A defect pair of substitutional arsenic and chlorine in an interstitial position in diamond cubic Si was studied in DFT-r2SCAN, where its trap level Et − Ev (2+/0) equals 0.24 eV.
Within r2SCAN+U, BaTmCuFeO5 (P4mm, #99) (remark: 4f moments left out) is found to have a net spin moment of 0.0 μ_B/atom.
Within r2SCAN shifted to the HSE06 gap, ZnTeO4 (P2/c) is found to have an index of refraction at 589 nm along a principal axis tilted 21° from a of 2.03, a RI at 589 nm (along b) of 2.07 and a principal refractive index at 589 nm (axis inclined 25° to c) of 2.10.
MnVOF5·4H2O (P2_1, #4) was studied in r2SCAN+U+rVV10, where its bulk modulus B0 equals 22 GPa.
Within r2SCAN+rVV10 with HSE06 band edges, a TiSe2 contact to ML Bi2Se3 (remark: this method failed a lab check: a barrier's change between two contacts, against spectra) is found to have a p-type SBH of 0.922 eV.
Within DFT (LDA), a neutral indium antisite on the gallium site (site 2 of 2) in ordered In0.25Ga0.75As0.5Sb0.5 (Cmm2, #35) (32-atom cell, from the pure elements) (remark: doubtful: it includes the strain energy of another functional's geometry) is found to have a ΔEf of 0.0 eV.
Within DFT-r2SCAN, YNi2GaSi (P4/nmm, #129) is found to have an energy below which phonons contribute half of the electrical resistivity at 77 K of 14 meV.
Bi8As16O35 (P1) was studied in r2SCAN+rVV10, where its V/N equals 16 Å³/atom.
Within DFT-r2SCAN, ScZr14Ti (Amm2) is found to have a site-projected magnetic moment of Sc of -0.04 Bohr magnetons and a site-projected magnetic moment of Ti of 0.79 Bohr magnetons.
Within r2SCAN+rVV10, Cs4AtBr3 (Cmmm, #65) is found to have a ⟨V_Bader⟩(Cs) of 41.6 Å^3, a ⟨V_Bader⟩(At) of 66.4 Å^3 and a ⟨V_Bader⟩(Br) of 49.9 Å^3.
Within DFT-r2SCAN, CdInPSe (R3m, #160) is found to have a V/N of 27 Å³/atom.
Within DFT-r2SCAN, TiV4Fe (C2/m, #12) is found to have a zz component of the Ti electric-field-gradient tensor in its principal axis system of 1.52 ×10²¹ V/m², a Ti-site field-gradient asymmetry parameter of 0.99, a modulus of the titanium nuclear quadrupole coupling e²Qq/h of 9.10 MHz, a highest ν_NQR(Ti) of 1.74 MHz, a zz component of the Fe electric-field-gradient tensor in its principal axis system of -1.65 ×10²¹ V/m² and a Fe-site field-gradient asymmetry parameter of 0.25.
LaZr3 (P-6m2, #187) was studied in HISS+SOC, where its DOS within ~0.2 eV of EF equals 0.792 states/eV per atom and its mean carrier speed at the Fermi energy equals 3.271 10⁵ m/s.
Within DFT-r2SCAN, NaTl-type NaIn is found to have a Drude plasma frequency of 2.9 eV, a Fermi velocity vF (rms) of 0.71 ×10⁶ m/s, a logarithmic moment ωln of the Eliashberg function of 8.6 meV, an α²F(ω)/ω-weighted RMS phonon energy of 11 meV, a λ⟨ω²⟩ of 27 meV² and a phonon energy at which the cumulative electron-phonon coupling λ(ω) reaches half its total of 9.8 meV.
Within DFT-HSE06, NbPd2Al (P4/mmm, #123) (at 8 GPa) is found to have a frequency of the lowest Γ-point optical mode (negative values denote imaginary frequencies) of 123.9 cm⁻¹.
Within r2SCAN+rVV10, C17H19NO2 (P-1) is found to have an average QTAIM charge of C of 0.16 e, an average QTAIM charge of H of 0.04 e, an average QTAIM charge of O of -1.15 e and an average QTAIM charge of N of -1.31 e.